First-principles data

r²SCAN+rVV10 gives hexagonal Dy (10-11)/cubic BAs (110) (remark: this method failed a lab check: work of separation) a work of separation W_sep of 2.94 J/m2.
r2SCAN meta-GGA predicts that Ir6Co5Cr in Immm has a magnitude of the Cr spin magnetic moment with spin-orbit coupling of 2.46 μB, a magnitude of the Ir spin magnetic moment with spin-orbit coupling of 0.52 μB and a net spin magnetisation including spin-orbit coupling of 9.74 μB per formula unit.
r2SCAN meta-GGA gives Mo deposited on amorphous ZrO2 (remark: a learned potential made the glass; this method failed a lab check: effective work function on HfO₂) a gate electrode EWF of 4.07 eV.
HSE06 + SOC gives positive charge carriers (holes) in SnSr5Se6 in C2/m a Seebeck coefficient S at T = 900 K and doping concentration 1e+18 cm⁻³ of 747 μV K⁻¹, a Seebeck coefficient S at T = 900 K and doping concentration 1e+19 cm⁻³ of 549 μV K⁻¹, a Seebeck coefficient S at T = 900 K and doping concentration 1e+20 cm⁻³ of 350 μV K⁻¹ and a Seebeck coefficient S at T = 900 K and doping concentration 1e+21 cm⁻³ of 143 μV K⁻¹.
r2SCAN meta-GGA gives Zr2Mn3Ni4 in C2/m a plasma frequency of 1.69 eV, a Fermi-surface rms average of vF of 1.47 ×10⁵ m/s, a ρ0 × λ of 27.9 ×10⁻¹⁶ Ω m², a smallest intraband plasma frequency of 1.49 eV, a maximum plasma frequency of 1.98 eV and a resistivity scaling figure of merit ρλ for the best axis of 21.1 ×10⁻¹⁶ Ω m².
r2SCAN meta-GGA predicts that Sn2ZnCdCu4S8 in P-42m has a shear modulus of 28.3 GPa, an E-modulus of 75.2 GPa, a transverse contraction ratio of 0.33, a mass density of 4.69 g/cm^3, an incompressibility K of 74.4 GPa and a universal anisotropy index A^U of 0.92.
r2SCAN meta-GGA predicts that Ba2TaOS3 in Immm has a L* value of 51, a redness (a*) of -3, a CIELAB b* of -9 and a chroma in the CIE L*a*b* colour space of 9.
r²SCAN+rVV10 and r²SCAN gives Ag2WS4 in P-42m (remark: signs depend on the cell's orientation) a d14 coefficient of 7.4 pC/N and a d36 coefficient of 5.7 pC/N.
optB88-vdW gives marcasite iridium pernitride a lowest q = 0 optical phonon frequency ν_opt (minus sign if imaginary) of 168.9 cm-1.
HSE06 hybrid DFT predicts that Ga in place of Ge at the interface of PtGe2(100) on Ge(001) (1.55×10¹⁴ per cm²) (remark: the contact is strongly strained; an idealized interface; the same calculation in r2SCAN failed its lab check) has a segregation energy from bulk Ge of -0.78 eV, an interface segregation energy with respect to a bulk-like site in PtGe2 of -0.19 eV and an impurity energy in bulk PtGe2 relative to bulk germanium of -0.59 eV.
r2SCAN meta-GGA gives Cu2CsP in I41/amd (at 0.5 GPa) a CBM effective mass of 0.40 m0.
r2SCAN meta-GGA gives PdSrP6 in C2/m an atomic volume of 21.7 Å3/atom.
r²SCAN+U gives Cr3Ti4(PO4)6 in P-1 an elastic modulus c45 of -4.5 GPa, an elastic modulus c46 of -5.6 GPa and an elastic modulus c56 of 3.2 GPa.
r2SCAN meta-GGA gives Ir on Si's site in amorphous Si4O5N2 (mean over sites, Fermi level at the valence band's top, against fcc Ir and Si) (remark: the same calculation in HSE06 failed its lab check in oxides; a learned potential made the glass) a ΔHf of the defect, charge state +1 of 7.78 eV, a ΔHf of the defect, charge state 0 of 8.18 eV, a ΔHf of the defect, charge state -1 of 10.24 eV and a ΔHf of the defect, charge state -2 of 14.05 eV.
GGA-PBEsol gives PrSCl in P4/nmm a maximum spin magnetic moment on a single atom of 1.924 μB.
r2SCAN meta-GGA predicts that BiSnSc4N in Cmcm has a Sc 3d partial density of states at the Fermi level per eV per Sc atom of 0.72, a Sn 5s partial density of states at the Fermi level per eV per Sn atom of 0.007, a Sn 5p partial density of states at the Fermi level per eV per Sn atom of 0.11, a Bi 6s partial density of states at the Fermi level per eV per Bi atom of 0.006, a Bi 6p partial density of states at the Fermi level per eV per Bi atom of 0.062 and a N 2p partial density of states at the Fermi level per eV per N atom of 0.030.